Simulation summary

Calculations on Rb2UO2I4 (No. 12) with r2SCAN+rVV10 shifted to the HSE06 gap yield a computed absorption onset relative to the band gap of 0.05 eV, a direct-transition absorption onset at α = 10 × 10⁴ cm⁻¹ of 2.80 eV, an optical absorption coefficient for vertical transitions at a wavelength of 589 nm of 0.00 per μm and an ideal solar cell efficiency η (thickness L = 0.5 μm, direct absorption) of 11.9 %.
Calculations on Cs3HIF (P21/m) with r2SCAN+rVV10 yield an E_hull of 38 meV/atom, a cohesive energy of 2.80 eV atom⁻¹, a ρ_calc of 4.02 g/cm3 and a formation enthalpy with spin-orbit coupling of -1.632 eV atom⁻¹.